Simulation summary

Li2Ba2PAs (P-6m2) was studied in GGA-PBEsol, where its lowest optical phonon frequency at Γ (imaginary shown as negative) equals 62.64 cm⁻¹. Within PET-OMat-S+D3(BJ) (machine-learned potential), Y2Sc8AlGaN12 (Cm) is found to have an arithmetic mean of the Voigt and Reuss shear moduli of 130.1 GPa, a VRH Young's modulus of 320.4 GPa, a largest normal-mode wavenumber at the simulation cell's Brillouin-zone center of 655.8 cm⁻¹, an YSc4GaN6–YSc4AlN6 mixing energy (P3m1 endmembers as reference) of -0.229 meV/atom, a Poisson's ratio (Hill) of 0.232 and an aggregate compressional wave velocity VP of 8.720 km/s. Within r²SCAN, monoclinic Pt2Pd4In (C2/m, No. 12) is found to have a mean density of states in a window of roughly ±0.2 eV centred on EF of 0.868 states/eV per atom. orthorhombic Ca(NH3)2(BH4)2 (Pbcn, No. 60) was studied in r2SCAN+rVV10, where its mean Bader atomic volume of calcium equals 12.7 Å³, its mean Bader atomic volume of boron equals 3.6 Å³, its mean Bader atomic volume of nitrogen equals 16.8 Å³ and its mean Bader atomic volume of hydrogen equals 7.2 Å³. triclinic NaLiB2N2H10 (P-1, No. 2) was studied in r²SCAN, where its compression modulus equals 16 GPa. La2MgNi2 (P4/mbm) was studied in r²SCAN, where its SC gap equals 0.31 meV, its relative variation of the superconducting energy gap Δ equals 35 %, its London length λL equals 76 nm, its superconducting coherence length equals 160 nm, its phonon-enhanced Sommerfeld coefficient equals 13 mJ/(K² mol of formula units) and its density of states at the Fermi level for both spins equals 0.69 per eV per atom. Within r²SCAN, the (01-15) surface plane of rhombohedral Sc3Zr3In2 (R-3m, No. 166) is found to have a γ_surf of 1.60 J/m². Within r²SCAN, orthorhombic NaAc(CO3)2 (Pmc21, No. 26) is found to have an electron effective mass me* along the c direction of 0.72 m_e, a conduction-band effective mass along a of 0.78 m_e and an electron effective mass along [010] of 1.6 m_e. Within r2SCAN+rVV10, ZnTe is found to have a max. k_t² of 0.0 %, a highest longitudinal piezoelectric charge constant of 0.9 pC/N, a maximum longitudinal piezoelectric stress coefficient of 0.06 C m⁻², a maximum e31,f of 0.06 C m⁻², a highest longitudinal piezoelectric g constant of 10.3 mV m/N and a (e31,f²/ε)_max of 0.0 GPa. Within r2SCAN+rVV10, trigonal Pd2SnBi2 (P-3m1, No. 164) is found to have a heat of formation of -0.23 eV per atom. InCl (Cmcm) was studied in r2SCAN with spin–orbit coupling, where its intrinsic a-axis conductivity normalised by the relaxation time τ at 600 K equals 0.00011 ×10¹⁸ per Ω m s, its intrinsic a-axis conductivity normalised by the relaxation time τ at 900 K equals 0.0081 ×10¹⁸ per Ω m s, its undoped conductivity σ along lattice vector b divided by scattering time τ at 600 K equals 5e-05 ×10¹⁸ per Ω m s, its undoped conductivity σ along lattice vector b divided by scattering time τ at 900 K equals 0.0037 ×10¹⁸ per Ω m s, its c-axis electrical conductivity per relaxation time σ/τ of the undoped material at 600 K equals 0.00014 ×10¹⁸ per Ω m s and its c-axis electrical conductivity per relaxation time σ/τ of the undoped material at 900 K equals 0.011 ×10¹⁸ per Ω m s. Within r²SCAN, tetragonal Ni2PtCu (I-4m2, No. 119) is found to have a DOS(EF) (with SOC) of 0.77 per eV per atom and a cohesive energy Ec including the spin-orbit interaction of 4.62 eV per atom.